[r2SCAN meta-GGA] MgCa₂F₆ (#136): linear pressure coefficient of Eg = 56.6 meV/GPa, calculated band gap volume deformation potential = -4.57 eV, calculated slope of the minimum direct gap vs. ln(V/V0) = -4.57 eV, incompressibility K = 80.8 GPa